DFT results

| Compound | Symmetry | Case | Functional | Remark | Result | measured |
|---|---|---|---|---|---|---|
| Fe₂Ni₅ | C2/c | - | DFT (r2SCAN) | - | magnetic moment 1.4 μB per atom | - |
| Bi₂TeS₂ | R3m | positive charge carriers (holes) | HSE06 + spin-orbit coupling | - | S (900 K, doping 1e+18 cm⁻³) -74 μV K⁻¹; S (900 K, doping 1e+19 cm⁻³) 121 μV K⁻¹; S (900 K, doping 1e+20 cm⁻³) 284 μV K⁻¹; S (900 K, doping 1e+21 cm⁻³) 140 μV K⁻¹ | - |
| P3221 SiO2(10-10) on R-3c TeO3(01-12) | - | - | r2SCAN+rVV10 | - | work of separation W_sep 4.07 J/m²; d_min (film–substrate) 1.62 Å; dipole-induced potential shift at the interface 1.02 eV | - |
| Rb₂InBiBr₄Cl₂ | P1 | - | GW (G0W0 from PBE) | - | calculated bandgap 3.0 eV | - |
| AgInTe₂ (silver indium telluride) | P4̄m2 | - | r2SCAN+rVV10 | - | calculated bandgap 0.3 eV | AgInTe2 (I-42d): band gap = 1.0 eV (approximate) |
| Mg₈Au₂Ga₃ | Cmmm | - | DFT (r2SCAN) | - | mean Mg Bader volume 7.7 Å3; mean Au Bader volume 48.2 Å3; mean Ga Bader volume 37.7 Å3 | - |
| NiZr₂S₄ | Cm | at a temperature of 300 K | DFT (r2SCAN) | - | median mean free path of heat-carrying phonons 100 nm; median group velocity of heat-carrying phonons 3.0 km/s; median phonon lifetime (heat-carrying modes) 31 ps | - |
| Ti5Co | P4/mmm | - | DFT-PBEsol | - | atomic volume 15 Å^3/atom | - |
| alpha-quartz SiO2 | P3221 | interstitial Li, in the growth that favours it most | r2SCAN with HSE06 band edges | further charges may be stable | defect formation energy at the valence band maximum (q = +1) -4.28 eV | - |
| InNbO₄ (indium niobate) | C2/m | Nb self-interstitial (Nbᵢ) | hybrid DFT (HSE06) | - | ε(5+/4+) − E_v 2.41 eV; E_c − ε(5+/4+) 2.65 eV; ε(4+/3+) − E_v 2.74 eV; E_c − ε(4+/3+) 2.31 eV; ε(3+/2+) − E_v 3.09 eV; E_c − ε(3+/2+) 1.96 eV | - |
| α-titanium | - | [0001], [112̄0] shear strain component = +6.75% | rSCAN | doubtful: the average over energy may be far from the value at the Fermi level itself, and can even change the other way | N(E) within ~0.2 eV of E_F 1.014 states/eV per atom | - |
| ordered Mg₀.₇₅Zn₀.₂₅O | R3̄m | electrons in the conduction band | HSE06 + spin-orbit coupling | - | S (300 K, doping 1e+18 cm⁻³) -363 μV K⁻¹; S (300 K, doping 1e+19 cm⁻³) -176 μV K⁻¹; S (300 K, doping 1e+20 cm⁻³) -51 μV K⁻¹ | - |
| Cr2TeO6 | P42/mnm | (100) surface, ending in 3 O over Cr2Te | r2SCAN+U | - | surface relaxation Δz of the outer O atoms (relative to the slab center, outward positive) 0.06 Å | - |
| Ca2InNbO6 | P21/c | holes | r2SCAN + spin-orbit coupling | - | (PF/τ)_max (300 K) 18 ×10¹⁰ W/(m K² s); (PF/τ)_max (600 K) 20 ×10¹⁰ W/(m K² s); (PF/τ)_max (900 K) 20 ×10¹⁰ W/(m K² s) | - |
| Pd5TlSe | P4/mmm | - | DFT (r2SCAN) | - | distance between the nearest palladium and selenium atoms 2.55 Å; Pd–Pd nearest-neighbor distance 2.87 Å; distance between the nearest palladium and thallium atoms 2.87 Å | - |
| Sr₃Pd₂₀P₆ | Fm3̄m | - | DFT (r2SCAN) | - | reflectance at a wavelength of 450 nm 42 %; reflectance at a wavelength of 550 nm 49 %; reflectance at a wavelength of 633 nm 53 %; reflectance at a wavelength of 650 nm 53 % | - |
| Ti₃Fe₂Pd | P4/mmm | - | GAM | - | atomic volume 14 Å^3/atom | - |
| HgGa₂S₂Se₂ | C2 | - | DFT-PBEsol | without LO-TO splitting | top zone-centre optical mode 340 cm⁻¹ | - |
| Ge(TeO₃)₂ | P2₁/c | - | r2SCAN + spin-orbit coupling | - | valence-band spin-splitting energy 0.00 meV; linear-in-k valence-band spin-splitting parameter 0.00 eV Å; spin-splitting energy ΔE (CB) 0.00 meV; SOC-induced spin-splitting parameter α (conduction band) 0.00 eV Å | - |
| Ag₃Au₃Ge₁₀P₁₂ | R3m | - | hybrid DFT (HSE06) | - | calculated lowest direct bandgap 0.91 eV | - |
| Hf₂TaN₄ | Fd3̄m | - | DFT (r2SCAN) | - | heat of formation -1.6 eV atom⁻¹ | - |
| TaIr₂ | Cmmm | - | PET-OMat-S (machine-learned potential) | - | heat of formation -0.6 eV atom⁻¹ | - |
| Li₃Zn₂SbO₆ | C2/m | Li-on-Zn antisite defect (Li_Zn) | DD-RSH-CAM | further charges may be stable | ε(1+/1-) − E_v 1.54 eV; E_c − ε(1+/1-) 4.82 eV | - |
| VW7 | P4/mmm | - | DFT (r2SCAN) | - | ρ × λ (worst axis) 10.8 ×10⁻¹⁶ Ω m² | - |
| ZnMoN₂ | P6₃/mmc | at a temperature of 300 K | DFT (r2SCAN) | - | lattice contribution to the thermal conductivity along a within one grain of size 100 nm 16 W/mK; grain-interior phonon thermal conductivity parallel to b at 100 nm grain size 16 W/mK; lattice thermal conductivity along the c axis within a single 100 nm grain 4.2 W/mK | - |
| Al2TaNbO8 | Imm2 | - | MACE-MPA-0 (machine-learned potential) | - | S-wave velocity of the polycrystalline material 4.223 km/s; Debye temperature from elastic constants 635.8 K | - |
| MgHgZn₂Te₄ | P3m1 | - | AM05 | - | conduction-band effective mass 0.06 m₀ | - |
| ZnIn₂Se₃S | P1 | positive charge carriers (holes) | r2SCAN + spin-orbit coupling | - | S (300 K, doping 1e+18 cm⁻³) 469 μV K⁻¹; S (300 K, doping 1e+19 cm⁻³) 282 μV K⁻¹; S (300 K, doping 1e+20 cm⁻³) 147 μV K⁻¹; S (300 K, doping 1e+21 cm⁻³) 57 μV K⁻¹ | - |
| LaNiSn | Pnma | - | DFT (r2SCAN) | - | reflectance at a wavelength of 450 nm 49 %; reflectance at a wavelength of 550 nm 47 %; reflectance at a wavelength of 633 nm 46 %; reflectance at a wavelength of 650 nm 47 % | - |
| Ag₂HfCl₆ | R3̄ | - | rev-vdW-DF2 | - | compression modulus 23 GPa | - |
| AgAu₂ | I4/mmm | - | DFT (r2SCAN) | - | compression modulus 137 GPa | - |
| Y₃Sc₂ | R3̄m | - | DFT (r2SCAN) | - | elastic constant C11 87.3 GPa; elastic constant C12 28.4 GPa; elastic constant C13 16.4 GPa; elastic constant C33 85.2 GPa; elastic constant C44 25.1 GPa; elastic constant C14 -13.8 GPa | - |